MoSeTe [#160], two-dimensional structure, 1 layer thick by MACE-MPA-0+D3(BJ) (machine-learned potential) -> cleavage energy 0.57 J/m2
KMnBiTe [Cmmm] by GGA-PBE -> largest atomic moment 3.64 μB, magnetisation 0.00 T, size of the spin polarisation at Fermi level 0.0 %, lead of parallel spins over the best other order -199 meV per magnetic atom
Bi2CoFeO6 [#99] by r²SCAN+U -> density 7.90 g/cm³, energy above competing phases 30 meV/atom
Mg2Mo3O8 [#160] by r²SCAN -> net moment 0.00 μB/atom
V2TcSi [P42/mmc] by r²SCAN -> net moment 0.00 μB/atom
As2I2S5Sb2 [#5] by r²SCAN+rVV10 -> net moment 0.00 μB/atom
CuFe3Na2O8 [#3] by r²SCAN -> computed least direct gap 0.69 eV
Ge4Ir4Sr3 [#217] by r²SCAN -> density 9.58 g/cm³, energy above competing phases -14 meV/atom, cohesive energy 5.20 eV/atom, states at Fermi level 0.62 per eV per atom
In [I4/mmm] by GGA-PBE -> energy of formation 0.00 eV/atom
GeSi [#166] by GGA-PBE -> hole mass (harmonic mean over directions) 0.104 m_e
CsInI2 [Amm2] by r²SCAN+rVV10 -> net moment 0.00 μB/atom
NaLi2Zn3P3 [R3m], gap: HSE06, wavelength: 589, thickness: 500 by r²SCAN with independent particles and HSE06's gap, where absorption reaches 1 per μm (remark: by direct transitions alone, 0.19 eV above the indirect gap) -> photon energy at which absorption reaches 1 per μm 2.14 eV
Be3CrLiS5 [#156] by GGA-PBE -> largest atomic moment 2.51 μB, magnetisation 0.00 T, lead of parallel spins over the best other order -55 meV per magnetic atom
HfMo4Na4O16 [#88] by HSE -> computed least direct gap 5.10 eV
Cd2MgSe3 [#156] by PW91 -> volume 28.5 Å³/atom
C2NS2 [P2/c] by r²SCAN+D4 -> energy of formation 0.30 eV/atom
In6S3Se2Te [#8] by HSE -> computed band gap 1.14 eV
AlKO8W2 [#164] by r²SCAN -> highest vibration at Γ, without the longitudinal shift 1048 cm⁻¹, strongest Raman line between 120 and 400 cm⁻¹ 384 cm⁻¹, scattering efficiency of the strongest Raman line between 120 and 400 cm⁻¹ 108.5 10⁻⁹ per cm and steradian, scattering efficiency of all the Raman lines between 120 and 400 cm⁻¹, longitudinal ones aside 170.5 10⁻⁹ per cm and steradian, share of the strongest Raman line between 120 and 400 cm⁻¹ in the spectrum's area 30 %
antifluorite Li2Te [Fm-3m] by LDA -> mean electron mass 0.35 m_e
PbSe4Sr3 [#221] by r²SCAN+rVV10 -> computed least direct gap 1.61 eV
YMoC2 [Pnma] by GGA-PBE -> density 6.65 g/cm³, energy above competing phases 55 meV/atom, cohesive energy 6.83 eV/atom, states at Fermi level 0.38 per eV per atom
InN4ScY2 [#99] by PET-OMAD-S (machine-learned potential) -> shear modulus (Hill average) 108.7 GPa, Young's modulus (Hill average) 268.6 GPa, elastic constant C11 315.3 GPa, elastic constant C12 75.45 GPa, elastic constant C13 109.2 GPa, elastic constant C33 305.2 GPa
CaBeB2O5 [I-4] by r²SCAN -> density 1.98 g/cm³, energy above competing phases 249 meV/atom, cohesive energy 6.30 eV/atom
Au3CsP2Tl2 [#166] by r²SCAN+rVV10 -> bulk modulus 35 GPa
Mg2O3Zn [#139], (001) biaxial strain, ε = +1.5% by GGA-PBEsol -> strain normal to the (001) plane -1.145 %
O2Sr [#62] by r²SCAN+rVV10 -> density 4.47 g/cm³, energy above competing phases 29 meV/atom, cohesive energy 4.68 eV/atom; vs measured: O2Sr (I4/mmm): density = 4.78 g/cm³
MnFeCo4Sn2 [P4/mmm] by r²SCAN -> largest atomic moment 3.50 μB, magnetisation 1.22 T, size of the spin polarisation at Fermi level 77 %, lead of parallel spins over the best other order 118 meV per magnetic atom
Li2MnOSe [#123] by r²SCAN+rVV10 -> volume 13.4 Å³/atom
Cr [Im-3m], at 4 GPa by PET-OMAD-S (machine-learned potential) -> bulk modulus 265 GPa; vs measured: Cr (bcc, Im-3m) at ambient pressure: bulk modulus = 160 GPa
F6PbTh [#7] by r²SCAN+rVV10 -> energy of hydrolysis to HF 1.13 eV per H₂O
Ba2HfZrO6 [Fm-3m] by LDA -> mean electron mass 0.45 m_e
AcN [#225] by r²SCAN+rVV10 -> density 9.54 g/cm³, energy above competing phases -165 meV/atom, cohesive energy 5.67 eV/atom